Calculated properties

Formula & Symmetry & Method & Remark & Result \\
\hline
intermetallic LuVRu$_4$Sn$_2$ & P4/mmm & r2SCAN meta-GGA & - & unit cell volume (8 atoms) 127.4 Å³ \\
C$_5$Ge$_2$Si$_3$ & R3m & DFT (PBE) & - & conventional cell volume (hexagonal axes, 30 atoms) 335.3 Å³ \\
HfTi$_2$O$_6$ (hafnium titanium oxide) & C2 & DFT (PBE) & - & conventional cell volume (18 atoms) 379.5 Å³ \\
Ga$_3$In$_2$P$_4$Sb & R3m & r2SCAN meta-GGA & - & volume of the unit cell (hexagonal axes, 30 atoms) 723.4 Å³ \\
AsSiTa & P3$_2$12 & DFT (PBEsol) & - & unit cell volume 137.9 Å³; number of atoms in the cell 9 \\
Ba$_2$Ca$_3$Bi$_2$O$_2$ (barium calcium bismuth oxide) & P-4m2 & MACE-MPA-0 (machine-learned potential) & - & cell volume 269.0 Å³; number of formula units Z 1 \\
S$_3$SeW$_2$ & P3m1 & PET-OMat-S+D3(BJ) (machine-learned potential) & - & unit cell volume (6 atoms) 109.1 Å³ \\
rock-salt tin(II) telluride & - & r2SCAN meta-GGA & - & volume of the conventional unit cell (8 atoms) 257.8 Å³ \\
KC (potassium carbide) & Immm & HSE06 hybrid DFT & - & unit cell volume (8 atoms) 211.6 Å³; volume per atom 26.44 Å³ \\
C$_6$H$_{18}$N$_8$O$_6$S$_2$ & P-1 & rVV10 & doubtful: the cell isn't fully relaxed & conventional cell volume (40 atoms) 364.0 Å³ \\
Ga2In2TeS3Se2 & P1 & HISS & - & volume of the unit cell 270.2 Å³; number of formula units Z 1 \\
AgTaF6 & P42/mcm & r2SCAN meta-GGA & - & unit cell volume 235.2 Å³; number of atoms in the cell 16; volume per atom 14.70 Å³ \\
Cu$_2$Te$_3$ (copper telluride) & C2/m & optB86b-vdW & - & cell volume V (Z = 4) 462.2 Å³; volume per atom 23.11 Å³ \\
zinc metagermanate ilmenite & - & r²SCAN+D3(BJ) & - & unit-cell volume (hexagonal axes) 293.1 Å³; number of atoms in the cell 30 \\
HgMgSe$_3$TeZn$_2$ & Cm & r2SCAN meta-GGA & - & unit-cell volume (16 atoms) 426.2 Å³; volume per atom 26.64 Å³ \\
C$_{20}$H$_{16}$Cl$_2$O$_4$S$_2$ & P-1 & r²SCAN+rVV10 & - & volume of the conventional unit cell (44 atoms) 450.6 Å³ \\
AuAg4In3 & P-6m2 & HSEsol & - & cell volume V (Z = 1) 158.1 Å³ \\
Cu$_{10}$Fe$_3$Mn$_2$S$_{20}$Sn$_5$ & I222 & r2SCAN meta-GGA & - & unit cell volume (80 atoms) 1596 Å³ \\
intermetallic CoNiSn$_4$ & R-3m & r2SCAN meta-GGA & - & conventional cell volume (hexagonal axes, 18 atoms) 352.8 Å³ \\
A15 SiW$_3$ & - & PET-OMat-S (machine-learned potential) & - & cell volume V (Z = 2) 121.1 Å³; volume per atom 15.14 Å³ \\
In$_{15}$NiS$_8$Se$_{16}$ & Cm & r²SCAN+rVV10 & - & cell volume (Z = 2) 2577 Å³ \\
rock-salt SnSe & Fm-3m & DFT-LDA & - & volume of the conventional unit cell (Z = 4) 204.1 Å³ \\
Ga$_2$Ni$_2$O$_9$Sb$_2$ & Pbam & PBE+U & - & unit cell volume 407.4 Å³; number of atoms in the cell 30; volume per atom 13.58 Å³ \\
BaIrRhO6 & P312 & HSE06 hybrid DFT & - & volume of the unit cell 133.2 Å³; number of formula units Z 1; volume per atom 14.80 Å³ \\
SrCaO$_2$ (strontium calcium oxide) & R-3m & SCAN & - & unit-cell volume (hexagonal axes) 185.4 Å³; number of formula units Z 3; volume per atom 15.45 Å³ \\
intermetallic WRhPt & I4mm & r2SCAN meta-GGA & - & unit cell volume 89.10 Å³; number of atoms in the cell 6 \\
Al$_3$B$_3$N$_3$PSb$_2$ & P31m & vdW-DF3-opt2 & - & unit cell volume 161.4 Å³; number of formula units Z 1 \\
AsAuSi & R3m & OFR2 & - & cell volume (hexagonal axes, Z = 3) 201.0 Å³ \\
K$_3$IrB (potassium iridium boride) & P4/nmm & r2SCAN meta-GGA & - & volume of the unit cell 414.3 Å³; number of atoms in the cell 10 \\
InCr$_4$NiSe$_8$ (indium chromium nickel selenide) & F-43m & MACE-MPA-0 (machine-learned potential) & - & unit cell volume 1190 Å³; number of formula units Z 4; volume per atom 21.26 Å³ \\
intermetallic Fe$_3$Pt$_2$Pd$_3$ & P-4m2 & EAM (force field) & - & volume of the conventional unit cell (8 atoms) 107.2 Å³ \\
KY$_2$MnO$_5$ (potassium yttrium manganese oxide) & Immm & r²SCAN+U & - & cell volume 242.3 Å³; number of formula units Z 2; volume per atom 13.46 Å³ \\